Computed values

Q: What does r2SCAN+rVV10 with HSE06 band edges give for S on the P site in triclinic NaP15 [P-1, no. 2] (Wyck. 2i, x/a = 0.11, y/b = 0.91, z/c = 0.35)?
A: The zero-phonon line for hole capture in charge state 0 is 1.52 eV and the average vibrational quantum for hole capture by a center of charge 0 is 21 meV.

Task: estimate the PBEsol result for monoclinic HfSn3S8 [P2, no. 3].
Answer: calculated VBM–CBM gap 0.0 eV

Task: estimate the r2SCAN result for rhombohedral K2Pr2IrO7 [R-3c, no. 167].
Answer: formation energy -2.3 eV atom⁻¹

Q: What does r2SCAN give for CaLaPd2Ge4 [Amm2]?
A: The ρλ along the worst axis is 41.5 ×10⁻¹⁶ Ω m².

Q: What does HSE06+SOC give for electrons in 4H-AlN [P63mc]?
A: The Seebeck coefficient (1e+18 cm⁻³ doping, 600 K) is -571 μV/K, the Seebeck coefficient (1e+19 cm⁻³ doping, 600 K) is -374 μV/K, the Seebeck coefficient (1e+20 cm⁻³ doping, 600 K) is -187 μV/K and the Seebeck coefficient (1e+21 cm⁻³ doping, 600 K) is -64 μV/K.

Task: estimate the r2SCAN+U result for trigonal Ta6V3O11 [P-3m1, no. 164].
Answer: net magnetic moment μ 0.0 μB/atom

Q: What does PET-OMAD-S (machine-learned potential) give for rhombohedral Hf2InC [R3m, no. 160] (remark: without LO-TO splitting)?
A: The maximum zone-center phonon frequency (no LO-TO splitting) is 601 cm⁻¹.

Q: What does r2SCAN+D3(BJ) give for triclinic C9H8BrNO2 [P-1, no. 2] (pressurized to 2 GPa) (remark: doubtful: the cell isn't fully relaxed)?
A: The harmonic average of the effective mass of holes over crystal directions is 1.118 m_e.

Q: What does r2SCAN give for hexagonal YAlSi [P-6m2, no. 187]?
A: The shear modulus G is 63.5 GPa, the elastic modulus (E) is 154 GPa, the Poisson's ratio ν is 0.21, the ρ_calc is 3.97 g/cc, the B is 84.9 GPa and the universal anisotropy index A^U is 0.26.

Q: What does HSE06 give for blödite-type Na2Ni(SO4)2·4H2O?
A: The electronic contribution to the dielectric constant is 2.30, the refractive index is 1.52, the Δn is 0.005, the reflectance in the transparent region below the gap is 0.042 and the αel is 17.5 Å³ per formula unit.
In experiments on Na2Ni(SO4)2·4H2O (P21/c), the refractive index is 1.513 (at 589 nm, least principal value).

Q: What does r2SCAN give for orthorhombic FeRhPd2 [Pmmn, no. 59]?
A: The net magnetic moment μ is 1.3 μB/atom.

Q: What does r2SCAN give for the (10-12) face of hexagonal SrPtAl [P-6m2, no. 187]?
A: The surface energy is 0.8 J/m^2.

Task: estimate the r2SCAN+rVV10 result for amorphous Ge19Ga11Te58Se12 (remark: a learned potential made the glass; this method failed its lab check; its conductivities tend to be low).
Answer: thermal conductivity at 100 K from Allen-Feldman theory 0.123 W m-1 K-1, thermal conductivity at 150 K from Allen-Feldman theory 0.127 W m-1 K-1, thermal conductivity at 200 K from Allen-Feldman theory 0.129 W m-1 K-1, thermal conductivity at 250 K from Allen-Feldman theory 0.130 W m-1 K-1, thermal conductivity at 400 K from Allen-Feldman theory 0.131 W m-1 K-1 and thermal conductivity at 500 K from Allen-Feldman theory 0.132 W m-1 K-1

Task: estimate the r2SCAN+rVV10 result for Rb2VSe5 [C2].
Answer: ΔE to next VB (same spin) 0.00 eV

Task: estimate the r2SCAN+rVV10 result for Cs6Ho21Te34Cl [C2/m].
Answer: average QTAIM atomic volume of Cs 42.5 Å3, average QTAIM atomic volume of Ho 17.1 Å3, average QTAIM atomic volume of Te 46.4 Å3 and average QTAIM atomic volume of Cl 43.2 Å3

Q: What does r2SCAN give for rhombohedral RuRhPd2 [R3m, no. 160]?
A: The ruthenium 4d occupation number per atom is 7.1, the occupied Ru 4d band centre relative to EF is -3.23 eV, the rhodium 4d occupation number per atom is 8.1, the occupied Rh 4d band centre relative to EF is -3.25 eV, the palladium 4d occupation number per atom is 9.3 and the occupied Pd 4d band centre relative to EF is -2.88 eV.